{"compound": "ordered Sc0.5In0.5N", "space_group": "P4/mmm", "method": "PET-OMat-S (machine-learned potential)", "cell volume V [Å³]": 49.30, "number of atoms in the cell": 4}
{"compound": "TiWSi2", "space_group": "Pmm2", "method": "r²SCAN", "cell volume V [Å³]": 58.22, "number of formula units Z": 1}
{"compound": "Mo4CP", "space_group": "I422", "method": "PET-OMat-S (machine-learned potential)", "cell volume V [Å³]": 157.3, "number of atoms in the cell": 12}
{"compound": "ScZrRu2", "space_group": "Fm-3m", "method": "r²SCAN", "cell volume V [Å³]": 268.0, "number of atoms in the cell": 16, "volume per atom [Å³]": 16.75}
{"compound": "ordered Ba1.5Sr0.5TeBr2", "space_group": "Pm", "method": "r²SCAN+D3(BJ)", "cell volume V (10 atoms) [Å³]": 407.6, "volume per atom [Å³]": 40.76}
{"compound": "Ga2InAs2Sb", "space_group": "I-4m2", "method": "r²SCAN", "cell volume V (12 atoms) [Å³]": 319.9}
{"compound": "TlGe3SbTe5", "space_group": "R3m", "method": "HSEsol", "cell volume V (hexagonal axes) [Å³]": 862.5, "number of atoms in the cell": 30}
{"compound": "AuBaSb", "space_group": "P-6m2", "method": "GGA-PBEsol", "cell volume V [Å³]": 90.60, "number of atoms in the cell": 3}
{"compound": "Al3Ba2Si", "space_group": "P-6m2", "method": "AM05", "cell volume V (Z = 1) [Å³]": 172.0}
{"compound": "Ga3Ir4Si", "space_group": "P4/mmm", "method": "HSE", "cell volume V [Å³]": 109.5, "number of atoms in the cell": 8}
{"compound": "Zn2Pd3Mo", "space_group": "P4/mmm", "method": "r²SCAN+D3(BJ)", "cell volume V (Z = 1) [Å³]": 83.99}
{"compound": "Cs5SbS4", "space_group": "Cm", "method": "r²SCAN+rVV10", "cell volume V [Å³]": 987.8, "number of atoms in the cell": 20}
{"compound": "Au3AgSr2Sb4", "space_group": "P-4m2", "method": "r²SCAN+rVV10", "cell volume V [Å³]": 254.6, "number of atoms in the cell": 10, "volume per atom [Å³]": 25.46}
{"compound": "Ti2ZnCuO6", "space_group": "R3", "method": "MACE-MPA-0 (machine-learned potential)", "cell volume V (hexagonal axes, 30 atoms) [Å³]": 317.6}
{"compound": "InCr2", "space_group": "I4/mmm", "method": "GGA-PBEsol", "cell volume V (6 atoms) [Å³]": 84.51}
{"compound": "AlTaHf2C4", "space_group": "Pmmm", "method": "PET-OMAD-S (machine-learned potential)", "cell volume V (Z = 1) [Å³]": 91.27}
{"compound": "W2MoS6", "space_group": "Cm", "method": "GFN1-xTB (tight binding)", "remark": "doubtful: it relaxed to a cell whose proportions differ from the given one's by over 8%", "cell volume V [Å³]": 307.3, "number of atoms in the cell": 18}
{"compound": "B2 CoAl", "space_group": "Pm-3m", "method": "GGA-PBE", "cell volume V [Å³]": 23.20, "number of atoms in the cell": 2}
{"compound": "ZnFr4Sb2", "space_group": "R-3m", "method": "B1WC", "cell volume V (hexagonal axes) [Å³]": 1102, "number of atoms in the cell": 21, "volume per atom [Å³]": 52.49}
{"compound": "Au6CTe", "space_group": "P-6m2", "method": "GGA-PBE", "cell volume V (Z = 1) [Å³]": 160.4}
{"compound": "UMoB4", "space_group": "P6/mmm", "method": "GGA-PBE", "cell volume V (6 atoms) [Å³]": 59.16}
{"compound": "Ti5GeSb2", "space_group": "I4/mcm", "method": "r²SCAN", "cell volume V [Å³]": 561.3, "number of atoms in the cell": 32}
{"compound": "ThAl", "space_group": "Cmcm", "method": "r²SCAN", "cell volume V [Å³]": 216.1, "number of atoms in the cell": 8}
{"compound": "Fe13Ge2", "space_group": "P-1", "method": "r²SCAN", "cell volume V [Å³]": 179.2, "number of atoms in the cell": 15}
{"compound": "CoCu2SbO5", "space_group": "P2_1/c", "method": "r²SCAN+U+rVV10", "cell volume V (36 atoms) [Å³]": 430.9}
{"compound": "tungsten carbide", "space_group": "P2_1/m", "method": "HSE", "cell volume V [Å³]": 44.66, "number of atoms in the cell": 4}
{"compound": "cubic potassium calcium fluoride", "method": "RPBE", "cell volume V [Å³]": 95.45, "number of atoms in the cell": 5}
{"compound": "Lu2S2Te", "space_group": "Immm", "method": "GGA-PBEsol", "cell volume V [Å³]": 271.9, "number of atoms in the cell": 10, "volume per atom [Å³]": 27.19}
{"compound": "NiRu2OsLa2", "space_group": "C2/m", "method": "r²SCAN", "cell volume V (Z = 2) [Å³]": 220.4, "volume per atom [Å³]": 18.37}
{"compound": "Sn2Rh", "space_group": "Fm-3m", "method": "LAK", "cell volume V (Z = 4) [Å³]": 268.1}
{"compound": "Co2TiSnO6", "space_group": "R3", "method": "MACE-MPA-0 (machine-learned potential)", "cell volume V (hexagonal axes, 30 atoms) [Å³]": 337.8, "volume per atom [Å³]": 11.26}
{"compound": "Zn2Cd3Te4Se", "space_group": "Cm", "method": "Stillinger-Weber (force field)", "cell volume V [Å³]": 606.2, "number of formula units Z": 2, "volume per atom [Å³]": 30.31}